DFT results

When famatinite-type InGa3N4 is calculated with MACE-MPA-0 (machine-learned potential), the unit cell volume (16 atoms) is 202.0 Å³.
When ScAgS2 (space group P-421m, #113) is calculated with DFT-PBEsol, the conventional cell volume is 148.1 Å³, the number of formula units Z is 2 and the volume per atom is 18.51 Å³.
When AgCuZnAlS4 (space group I-4, #82) is calculated with r2SCAN+rVV10, the unit cell volume (Z = 2) is 313.1 Å³ and the volume per atom is 19.57 Å³.
We ran r2SCAN+rVV10 on C24H30S2Se4 (space group P-1, #2) and found that its volume of the unit cell is 591.0 Å³, its number of atoms in the cell is 60 and its volume per atom is 9.850 Å³.
We ran DFT-r2SCAN on Hg2SeS4 (space group C2) and found that its unit cell volume is 368.5 Å³ and its number of atoms in the cell is 14.
We ran MACE-MPA-0 (machine-learned potential) on Mg4HfSiO8 (space group C2/m, #12) and found that its cell volume (28 atoms) is 308.8 Å³.
When Fe6AlGaB (space group P-6) is calculated with DFT-PBEsol, the volume of the unit cell is 98.68 Å³ and the number of formula units Z is 1.
When BaSrNF (space group R3m, #160) is calculated with DFT-HSE06, the volume of the conventional unit cell (hexagonal axes) is 250.7 Å³ and the number of formula units Z is 3.
When RbInPo2 (space group I4/mcm, #140) is calculated with r2SCAN+rVV10, the cell volume V (Z = 4) is 610.2 Å³.
When Ge3Sn2SiN8 (space group Pm, #6) is calculated with PET-MAD-S 1.6 (machine-learned potential), the volume of the unit cell is 186.0 Å³ and the number of formula units Z is 1.
When LuBi(BO3)2 (space group C2/m) is calculated with DFT-r2SCAN, the volume of the conventional unit cell (Z = 4) is 479.6 Å³ and the volume per atom is 11.99 Å³.
When Ac2CoAl2O7 (space group P-421m, #113) is calculated with r2SCAN+U, the cell volume V is 354.0 Å³ and the number of formula units Z is 2.
We ran DFT-r2SCAN on TiNi5P (space group P4/mmm, #123) and found that its unit cell volume (7 atoms) is 80.86 Å³.
When Fr6O2IBr (space group P-6m2, #187) is calculated with AM05, the cell volume V (10 atoms) is 430.6 Å³.
When TiTaGe2As2 (space group P4mm, #99) is calculated with DFT-r2SCAN, the conventional cell volume is 100.3 Å³ and the number of atoms in the cell is 6.
We ran r2SCAN+rVV10 on Zn2SiTe4 (space group I-4, #82) and found that its cell volume (Z = 2) is 406.7 Å³.
When In2GaAlSb4 (space group Amm2, #38) is calculated with DFT (LDA), the unit cell volume is 493.2 Å³ and the number of atoms in the cell is 16.
We ran DFT-r2SCAN on Nb2MoB2 (space group P4/mbm, #127) and found that its volume of the conventional unit cell (Z = 2) is 122.2 Å³.
When YCo3 (space group R-3m, #166) is calculated with DFT-r2SCAN, the volume of the unit cell (hexagonal axes, 36 atoms) is 528.8 Å³.
We ran DFT-PBE on Na2AuP (space group Cmcm, #63) and found that its unit cell volume is 353.3 Å³ and its number of atoms in the cell is 16.
When Hf3Ti4N7 (space group R-3m) is calculated with DFT-r2SCAN, the unit cell volume (hexagonal axes, Z = 3) is 437.1 Å³.
When Sr2IF3 (space group C2/m, #12) is calculated with DFT-r2SCAN, the volume of the unit cell (Z = 4) is 529.4 Å³ and the volume per atom is 22.06 Å³.
When BaIrO3 (space group Pm-3m) is calculated with rev-vdW-DF2, the cell volume (Z = 1) is 65.65 Å³ and the volume per atom is 13.13 Å³.
We ran DFT-r2SCAN on low cristobalite (SiO2) and found that its unit cell volume is 172.7 Å³ and its number of atoms in the cell is 12.